With r²SCAN+rVV10 with HSE06 band edges, we obtain for the RbCl(110)/SiGe(110) heterojunction a hole barrier from RbCl into SiGe of -3.93 eV and an electron barrier from SiGe into RbCl of 1.35 eV.
With r²SCAN+rVV10 with HSE06 band edges, we obtain for the NdN(100)/ScF$_3$(100) heterojunction (remark: 4f levels left out) a hole barrier from NdN into ScF$_3$ of 7.64 eV and an electron barrier from ScF$_3$ into NdN of -0.65 eV.
Calculations on the TbAsO$_4$(110)/CaSb$_2$O$_6$(11$\bar{2}$0) heterojunction with r²SCAN+rVV10 with HSE06 band edges (remark: 4f levels left out) yield a hole barrier from TbAsO$_4$ into CaSb$_2$O$_6$ of 0.560 eV and an electron barrier from CaSb$_2$O$_6$ into TbAsO$_4$ of 1.76 eV.
With r²SCAN+rVV10 with HSE06 band edges, we obtain for the NbRuSb(100)/GdInO$_3$(10$\bar{1}$0) heterojunction (remark: 4f levels left out) a hole barrier from NbRuSb into GdInO$_3$ of 2.52 eV and an electron barrier from GdInO$_3$ into NbRuSb of -0.03 eV.
Calculations on P-4m2 HgCdTe2(001) [zincblende (100)] on P4/nmm Bi2OS2(001) with r²SCAN+rVV10 with HSE06 band edges yield a hole barrier from HgCdTe$_2$ into Bi$_2$OS$_2$ of 0.717 eV and an electron barrier from Bi$_2$OS$_2$ into HgCdTe$_2$ of 0.210 eV.
With r²SCAN+rVV10 with HSE06 band edges, we obtain for P42/nmc ZrO2(100) on I-43d Sc4C3(110), fit 2 a hole barrier from ZrO$_2$ into Sc$_4$C$_3$ of -4.15 eV and an electron barrier from Sc$_4$C$_3$ into ZrO$_2$ of 0.576 eV.
Calculations on the BaO(100)/Bi$_2$Al$_4$O$_9$(001) heterojunction with r²SCAN+rVV10 with HSE06 band edges yield a hole barrier from BaO into Bi$_2$Al$_4$O$_9$ of 0.0815 eV and an electron barrier from Bi$_2$Al$_4$O$_9$ into BaO of -0.551 eV.
Calculations on the MgSiAs$_2$(101)/ZnSnP$_2$(101) heterojunction, coincidence cell 2 with hybrid DFT (HSE06) (remark: not checked against measurements) yield a hole barrier from MgSiAs$_2$ into ZnSnP$_2$ of -0.10 eV and an electron barrier from ZnSnP$_2$ into MgSiAs$_2$ of -0.07 eV.